When holes in C6H4BrCu2N5 in Cc is calculated with r²SCAN+SOC (remark: The undoped crystal's own electrons and holes change the coefficient by 10 μV/K or more up to 10¹⁸ per cm³ at 900 K, and the second set's often at heavier doping and lower temperature too. Those values hang on the gap, and on giving electrons and holes the same relaxation time. r2SCAN usually makes a gap too narrow), the thermoelectric power at 900 K and a carrier density of 1e+18 cm⁻³ is 484 μV K⁻¹, the thermoelectric power at 900 K and a carrier density of 1e+19 cm⁻³ is 590 μV K⁻¹, the thermoelectric power at 900 K and a carrier density of 1e+20 cm⁻³ is 398 μV K⁻¹ and the thermoelectric power at 900 K and a carrier density of 1e+21 cm⁻³ is 204 μV K⁻¹.

When positive charge carriers (holes) in LaMg2NbN4 in Pmn2_1 is calculated with r²SCAN+SOC, the thermoelectric power at 900 K and a carrier density of 1e+18 cm⁻³ is 797 μV K⁻¹, the thermoelectric power at 900 K and a carrier density of 1e+19 cm⁻³ is 599 μV K⁻¹, the thermoelectric power at 900 K and a carrier density of 1e+20 cm⁻³ is 401 μV K⁻¹ and the thermoelectric power at 900 K and a carrier density of 1e+21 cm⁻³ is 211 μV K⁻¹.